Crystal & Space group & System & Functional & Remark & Result \\
\hline
SnCdAg$_2$SeS$_3$ & Cm, no. 8 & point defect Li$_{\mathrm{Cd}}$ & r2SCAN+rVV10 with HSE06 band edges & - & (0/-) charge transition level above the VBM 0.06 eV; (0/-) charge transition level below the CBM 1.06 eV \\
NaGdTiO4 & P4/nmm & - & r2SCAN meta-GGA & - & mean atomic volume 12.5 Å^3/atom \\
CdZn2S2Se & I-4m2 & at 3 GPa & DFT (PBEsol) & - & lowest Γ-point phonon frequency excluding acoustic modes (imaginary reported as negative) 55.77 cm⁻¹; lattice thermal conductivity at 300 K, averaged over x, y and z 10.79 W/(m·K); lattice contribution to the thermal conductivity normal to the c axis at 300 K 11.90 W/(m·K); lattice thermal conductivity (κ$_{xx}$ + κ$_{yy}$ + κ$_{zz}$)/3 at 300 K with one isotope per element 11.19 W/(m·K) \\
diamond (C) & - & point defect Br$_{\mathrm{C}}$ & HSE06 hybrid DFT & - & (3+/2+) charge transition level above the VBM 0.40 eV; (3+/2+) charge transition level below the CBM 4.91 eV; (2+/+) charge transition level above the VBM 1.55 eV; (2+/+) charge transition level below the CBM 3.75 eV; (+/0) charge transition level above the VBM 3.05 eV; (+/0) charge transition level below the CBM 2.25 eV \\
LaO & Fddd, no. 70 & - & r2SCAN+rVV10 & - & rigidity modulus 28.2 GPa; elastic modulus (E) 73.0 GPa; Poisson's coefficient ν 0.29; ρ$_{calc}$ 5.14 g/cm3; bulk modulus (K) 53.1 GPa; universal anisotropy index (5G_V/G$_R$ + K$_V$/K$_R$ − 6) 0.71 \\
EuPbF$_7$ & P2$_1$, no. 4 & - & r2SCAN meta-GGA & - & hole effective mass along b 28 m0 \\
Ag$_2$BeSiSe$_4$ & #82 & - & r2SCAN with spin–orbit coupling & - & r²SCAN bandgap including SOC 1.85 eV \\
Os$_4$CuV$_5$ & P4/mmm, no. 123 & in the V$_5$CuFe$_4$ lattice & LDA (VWN) & - & density of states within about 0.2 eV of the Fermi energy 1.148 states/eV per atom \\
NaTlCeCl6 & P-31c & - & r2SCAN+rVV10 & - & E above hull 36 meV/atom; E$_{coh}$ 3.76 eV atom⁻¹; ρ$_{calc}$ 3.45 g/cm3; formation energy per atom including spin-orbit coupling -2.000 eV atom⁻¹ \\
VNb$_2$Si$_6$ & C222, no. 21 & - & r2SCAN meta-GGA & - & elastic stiffness C44 139 GPa; elastic stiffness C55 146 GPa; elastic stiffness C66 158 GPa \\
YbYI5 & P-3 & - & r2SCAN+rVV10 & - & mean atomic volume 40.9 Å^3/atom \\
AlAgSiSe$_4$ & I-4, no. 82 & point defect N$_{\mathrm{Se}}$, in the growth limit that most favours this defect & r2SCAN+rVV10 with HSE06 band edges & further charges may be stable & energy of formation for net charge 0 with the electron chemical potential at the VBM 2.79 eV; energy of formation for net charge -1 with the electron chemical potential at the VBM 3.21 eV \\
Cu$_3$NiSr$_2$Sb$_4$ & P-4m2, no. 115 & - & r2SCAN meta-GGA & - & ⟨V$_{Bader}$⟩(Sr) 19.3 Å³; ⟨V$_{Bader}$⟩(Ni) 16.7 Å³; ⟨V$_{Bader}$⟩(Cu) 16.6 Å³; ⟨V$_{Bader}$⟩(Sb) 28.8 Å³ \\
Fe$_4$CoF$_{15}$ & P2$_1$/m, no. 11 & - & r2SCAN+U & - & E$_f$ -2.52 eV atom⁻¹ \\
RhTl$_2$Br$_6$ & Fm-3m, no. 225 & - & r2SCAN+rVV10 & - & unscreened free-electron (Drude) plasma energy 1.30 eV; first (lowest) plasmon energy 12.38 eV; fraction of incident sunlight absorbed by an opaque specimen 80 %; visible light transmittance of a 10 nm film 72 %; mean interband ε″ (800–2500 nm) 1.6 \\
Na$_2$PtO$_6$H$_6$ & P-3, no. 147 & 300 K & r2SCAN+rVV10 & - & a-axis lattice thermal conductivity 3.4 W/(m·K); κ$_L$ along b 3.4 W/(m·K) \\
Gd$_2$Cs$_2$Se$_3$S & P3m1, no. 156 & - & r2SCAN+rVV10 & - & normalized first moment of the occupied Se 4p projected density of states about the VBM -1.36 eV; 3p-projected electron count per S site in the occupied bands 4.9; normalized first moment of the occupied S 3p projected density of states about the VBM -1.74 eV \\
TiLiRbF$_6$ & P312, no. 149 & - & HLE17 & - & computed lowest direct bandgap 4.954 eV \\
BaDy$_2$PdO$_5$ & P4/mbm, No. 127 & at 600 K & r2SCAN meta-GGA & - & a-axis lattice thermal conductivity 1.7 W/(m·K); κ$_L$ along b 1.7 W/(m·K); κ$_{ph}$ ∥ c 2.2 W/(m·K) \\
CuMo$_2$Ti & F-43m, no. 216 & - & DFT (PBEsol) & - & B$_0$ 206 GPa \\
Sn3Ge4C & P3m1 & +2% uniaxial strain along [0001] & HSE03 & - & computed electronic band gap 0.00 eV \\
Zn$_3$Ni$_2$Zr$_2$ & C2/m, no. 12 & - & r2SCAN meta-GGA & - & Ni–Ni nearest-neighbor distance 2.38 Å; minimum Ni–Zn interatomic distance 2.41 Å; minimum Zr–Ni interatomic distance 2.57 Å \\
TiTaP & Pnma & - & r2SCAN meta-GGA & - & reflectance (λ = 450 nm) 52 %; reflectance (λ = 550 nm) 55 %; reflectance (λ = 633 nm) 56 %; reflectance (λ = 650 nm) 56 % \\
MnFe2F8 & I-42m & - & r2SCAN+U & - & Néel transition temperature 287 K; mean-field critical temperature 409 K; Weiss temperature θ$_W$ -461 K; magnon band width 44 meV; fastest spin-wave speed 15 km s⁻¹; minimum magnon velocity v$_{min}$ 12 km s⁻¹ \\